formula	space group	system	functional	remark	result
monoclinic ZrO2	-	Nb_Zr–Sr_Zr center	DFT (r2SCAN)	the host may rearrange around Nb_Zr–Sr_Zr(+1); the host may rearrange around Sr_Zr(0)	association energy (Nb_Zr• + Sr_Zr× ⇌ (Nb_Zr-Sr_Zr)•, positive = bound) 0.17 eV
Si2Te	Cmcm, #63	-	r2SCAN+rVV10	-	computed bandgap 0.0 eV
AgInZrBr6	P-31c, #163	-	r2SCAN+rVV10	-	Ag-site Vzz 0.63 ×10²¹ V/m²; Ag quadrupolar asymmetry parameter ηQ 0.00; In-site Vzz 0.32 ×10²¹ V/m²; In quadrupolar asymmetry parameter ηQ 0.00; magnitude of e²qQ/h at the In site 5.89 MHz; highest nuclear quadrupole resonance frequency of indium 0.982 MHz
ordered Mg0.5Hg0.5SnP2	I-4, #82	-	DD-RSH-CAM	-	computed minimum direct band gap 1.265 eV
Ba4AgInI2	P2/m, #10	-	r2SCAN+rVV10	-	nearest-neighbour Ba–Ag distance 3.40 angstrom; nearest-neighbour Ba–In distance 3.42 angstrom; nearest-neighbour Ba–I distance 3.63 angstrom
Cs3Pm2YS6	C2/m, #12	-	r2SCAN+rVV10	-	conduction-band density-of-states effective mass 1.2 m_e; effective density of states in the conduction band at 300 K 3.3e+19 cm^-3; energy offset of the second conduction band from the first 0.54 eV; effective mass (holes) 1.1 m_e; valence band DOS mass 1.9 m_e; effective valence band density of states (300 K) 6.8e+19 cm^-3
Ag2Ga2SSe3	C2	-	DFT (PBEsol)	-	maximum zone-centre vibrational frequency of the computational cell 330.6 cm^-1
C12H14ClN5O4	P-1	-	r2SCAN+rVV10	-	hole effective mass along the a axis 9.0 m_e
ordered Sr1.5Ca0.5CuO3	Cm, #8	-	DFT (r2SCAN)	-	first-order pressure coefficient of the electronic gap -1.7 meV/GPa; computed band gap volume deformation potential 0.19 eV; computed aV (lowest direct gap) 0.26 eV; log-log slope of magnetic moment versus volume 0.14; bulk modulus 109 GPa
Sr2NiReO6	Fm-3m, #225	-	LAK	-	DOS near EF (about ±0.2 eV) 0.455 states/eV per atom; near-EF spin polarization 100 %; largest local magnetic moment (spin contribution) 1.734 Bohr magnetons
TaSiC2	P63mc, #186	-	DFT (r2SCAN)	-	ΔHf 0.0 eV per atom
Fe2MnPd	Cmmm	-	hybrid DFT (HSE06)	not the ground state; doubtful	minimum optical phonon frequency ω_min at the Γ point (imaginary modes negative) 76.02 cm^-1
SbOSe	C2, #5	-	r2SCAN+rVV10	-	elastic modulus c46 1.3 GPa
Ba4LaIr3O12	C2/m, #12	-	DFT (r2SCAN)	-	largest local spin moment inside an integration sphere 0.45 Bohr magnetons
CaYAlO4	I4mm, #107	-	DFT (r2SCAN)	-	cell volume per atom 11 Å³ per atom
K2NaInP2	Ibam	at 300 K	r2SCAN+rVV10	-	Λ_median of heat-carrying phonons 23 nm; median heat-carrier speed 2.2 km s⁻¹; median τ of heat-carrying phonons 9.3 ps